{"compound": "AgYZr", "space_group": "Cmcm, orthorhombic", "method": "DFT (r2SCAN)", "Y 4d orbital occupancy per atom": 2.1, "occupied Y 4d band centre relative to E_F [eV]": -1.66, "Zr 4d orbital occupancy per atom": 3.1, "occupied Zr 4d band centre relative to E_F [eV]": -1.26, "Ag 4d orbital occupancy per atom": 9.7, "occupied Ag 4d band centre relative to E_F [eV]": -5.31}